formula & space group & functional & result \\
\hline
Cu2PdGeS4 & No. 121 & r2SCAN & E_above_hull 102 meV per atom; atomisation energy per atom 3.79 eV atom⁻¹; density of states at the Fermi energy 0.54 per eV per atom; unenhanced Sommerfeld coefficient γ 10.08 mJ/(mol K²); mass per unit volume 4.86 g/cm^3 \\
Ca8BiSb5 & No. 82 & r²SCAN+rVV10 & E_above_hull 22 meV per atom; atomisation energy per atom 3.61 eV atom⁻¹; density of states at the Fermi energy 0.69 per eV per atom; unenhanced Sommerfeld coefficient γ 22.8 mJ/(mol K²); mass per unit volume 4.47 g/cm^3; ΔEf with SOC -1.170 eV atom⁻¹ \\
Tl2PaOs3O12 & No. 166 & r2SCAN & E_above_hull 63 meV per atom; atomisation energy per atom 5.41 eV atom⁻¹; density of states at the Fermi energy 0.36 per eV per atom; unenhanced Sommerfeld coefficient γ 15.5 mJ/(mol K²); mass per unit volume 8.30 g/cm^3; ΔEf with SOC -1.572 eV atom⁻¹ \\
CuNiTe3 & No. 36 & r2SCAN & E_above_hull 69 meV per atom; atomisation energy per atom 3.17 eV atom⁻¹; density of states at the Fermi energy 0.48 per eV per atom; unenhanced Sommerfeld coefficient γ 5.65 mJ/(mol K²); mass per unit volume 7.54 g/cm^3; ΔEf with SOC -0.099 eV atom⁻¹ \\
Ti12Zn3Ga & No. 123 & r2SCAN & E_above_hull 16 meV per atom; atomisation energy per atom 4.14 eV atom⁻¹; density of states at the Fermi energy 0.87 per eV per atom; unenhanced Sommerfeld coefficient γ 32.6 mJ/(mol K²); mass per unit volume 5.40 g/cm^3 \\
Pt5Cu6Ag & No. 65 & r2SCAN & E_above_hull 39 meV per atom; atomisation energy per atom 4.68 eV atom⁻¹; density of states at the Fermi energy 0.49 per eV per atom; unenhanced Sommerfeld coefficient γ 13.9 mJ/(mol K²); mass per unit volume 14.92 g/cm^3; ΔEf with SOC -0.112 eV atom⁻¹ \\
Au4ZnBi & No. 123 & r2SCAN & E_above_hull 100 meV per atom; atomisation energy per atom 2.91 eV atom⁻¹; density of states at the Fermi energy 0.29 per eV per atom; unenhanced Sommerfeld coefficient γ 4.14 mJ/(mol K²); mass per unit volume 15.45 g/cm^3; ΔEf with SOC 0.017 eV atom⁻¹ \\
CuSeS & Pmn21 & r2SCAN & E_above_hull 49 meV per atom; atomisation energy per atom 3.27 eV atom⁻¹; density of states at the Fermi energy 0.45 per eV per atom; unenhanced Sommerfeld coefficient γ 3.21 mJ/(mol K²); mass per unit volume 5.39 g/cm^3 \\
Sr2PtZn & Amm2 & r2SCAN & E_above_hull 6 meV per atom; atomisation energy per atom 3.32 eV atom⁻¹; density of states at the Fermi energy 0.51 per eV per atom; unenhanced Sommerfeld coefficient γ 4.84 mJ/(mol K²); mass per unit volume 6.33 g/cm^3; ΔEf with SOC -0.607 eV atom⁻¹ \\
Ca6Zn2N & No. 14 & r2SCAN & E_above_hull 8 meV per atom; atomisation energy per atom 2.65 eV atom⁻¹; density of states at the Fermi energy 0.65 per eV per atom; unenhanced Sommerfeld coefficient γ 13.68 mJ/(mol K²); mass per unit volume 2.54 g/cm^3 \\
La6Ni2Ge & No. 71 & r2SCAN & E_above_hull 76 meV per atom; atomisation energy per atom 4.41 eV atom⁻¹; density of states at the Fermi energy 0.89 per eV per atom; unenhanced Sommerfeld coefficient γ 18.90 mJ/(mol K²); mass per unit volume 6.60 g/cm^3 \\
Sc2W3Si4 & No. 14 & r2SCAN & E_above_hull 12 meV per atom; atomisation energy per atom 6.21 eV atom⁻¹; density of states at the Fermi energy 0.29 per eV per atom; unenhanced Sommerfeld coefficient γ 6.12 mJ/(mol K²); mass per unit volume 8.96 g/cm^3; ΔEf with SOC -0.572 eV atom⁻¹ \\
TiTaNi4 & P4/mmm & r2SCAN & E_above_hull 56 meV per atom; atomisation energy per atom 5.56 eV atom⁻¹; density of states at the Fermi energy 0.41 per eV per atom; unenhanced Sommerfeld coefficient γ 5.82 mJ/(mol K²); mass per unit volume 10.2 g/cm^3; ΔEf with SOC -0.355 eV atom⁻¹ \\
Sr3Ni4Ge4 & No. 217 & r2SCAN & E_above_hull 49 meV per atom; atomisation energy per atom 4.08 eV atom⁻¹; density of states at the Fermi energy 0.39 per eV per atom; unenhanced Sommerfeld coefficient γ 10.0 mJ/(mol K²); mass per unit volume 6.23 g/cm^3 \\
Na4Ag3Cl8 & No. 12 & r2SCAN & E_above_hull 26 meV per atom; atomisation energy per atom 2.94 eV atom⁻¹; density of states at the Fermi energy 0.39 per eV per atom; unenhanced Sommerfeld coefficient γ 13.7 mJ/(mol K²); mass per unit volume 3.50 g/cm^3 \\
CaZrTaIr2 & No. 119 & r2SCAN & E_above_hull 10 meV per atom; atomisation energy per atom 6.68 eV atom⁻¹; density of states at the Fermi energy 0.54 per eV per atom; unenhanced Sommerfeld coefficient γ 6.35 mJ/(mol K²); mass per unit volume 10.82 g/cm^3; ΔEf with SOC -0.691 eV atom⁻¹ \\